We ran CHGNet 0.3.0 (machine-learned potential) on CeTiGe (P4/nmm) and found that its unit cell volume (6 atoms) is 132.3 Å³.

We ran PBEsol on TaNbSb2 (Imm2, no. 44) and found that its unit cell volume (8 atoms) is 167.4 Å³.

We ran r2SCAN+rVV10 on Ba3Ga2C12 (P-6m2, no. 187) and found that its unit cell volume is 250.4 Å³, its number of formula units Z is 1 and its volume per atom is 14.73 Å³.

When Mg2Zn4S5Se (P3m1) is calculated with PBE, the unit cell volume (12 atoms) is 260.6 Å³ and the volume per atom is 21.72 Å³.

We ran PET-OMAD-S (machine-learned potential) on ScYGaN3 (P3m1, no. 156) and found that its unit cell volume is 69.43 Å³ and its number of atoms in the cell is 6.

When Na2MgHg3Tl3 (P6_3/mcm, no. 193) is calculated with r2SCAN, the unit cell volume (Z = 2) is 463.9 Å³.

We ran r2SCAN+U on Sr7Cu8FeO16 (Fmm2, no. 42) and found that its unit cell volume (128 atoms) is 1664 Å³ and its volume per atom is 13.00 Å³.

We ran PET-MAD-S 1.6 (machine-learned potential) on In3Ga3Sb2As4 (Cm, no. 8) and found that its unit cell volume is 662.7 Å³, its number of formula units Z is 2 and its volume per atom is 27.61 Å³.

When KLuTe2 (R-3m, no. 166) is calculated with PBEsol, the unit cell volume (hexagonal axes, 12 atoms) is 397.9 Å³.

We ran PBEsol on HgMnAl4Se8 (F-43m, no. 216) (remark: not the ground state) and found that its unit cell volume (Z = 4) is 1238 Å³.

When Zr2CoRh (Cmmm, no. 65) is calculated with r2SCAN, the unit cell volume (16 atoms) is 267.6 Å³.

We ran r2SCAN on Ca2HfSe4 (I-42d) and found that its unit cell volume is 641.8 Å³ and its number of formula units Z is 4.

We ran r2SCAN on Sr2Mg5Zn5 (Pmmm) and found that its unit cell volume (12 atoms) is 266.0 Å³.

We ran HSE06+D3(BJ) on AgI (Cmme) and found that its unit cell volume is 263.5 Å³, its number of atoms in the cell is 8 and its volume per atom is 32.93 Å³.

When Ti2NbZn (I4/mmm, no. 139) is calculated with LDA, the unit cell volume is 123.7 Å³ and the number of atoms in the cell is 8.

When ZrNbNiP (P21/m) is calculated with PET-OMat-S (machine-learned potential), the unit cell volume is 125.1 Å³ and the number of formula units Z is 2.

We ran r2SCAN+U on MnBO3 (C2/c, no. 15) and found that its unit cell volume is 183.0 Å³ and its number of atoms in the cell is 20.

We ran HSEsol on GaGeO3 (P-31m, no. 162) and found that its unit cell volume (10 atoms) is 121.8 Å³ and its volume per atom is 12.18 Å³.

When NiPd (P-6m2, no. 187) is calculated with PBEsol, the unit cell volume (Z = 1) is 25.51 Å³ and the volume per atom is 12.76 Å³.

When CuAlTe2 (P-42m, no. 111) is calculated with r2SCAN+D4, the unit cell volume (Z = 2) is 207.3 Å³.

We ran r2SCAN on WNi8Sb (R-3m, no. 166) and found that its unit cell volume (hexagonal axes) is 708.0 Å³, its number of formula units Z is 6 and its volume per atom is 11.80 Å³.

We ran LDA on Mo2PtRh (P4/mmm) and found that its unit cell volume is 57.44 Å³ and its number of formula units Z is 1.

We ran r2SCAN on anhydrous carnotite (KUVO6) and found that its unit cell volume (Z = 4) is 573.1 Å³.

When PtNiGeSi (Pmn2_1, no. 31) is calculated with HSEsol+SOC, the unit cell volume is 110.5 Å³ and the number of formula units Z is 2.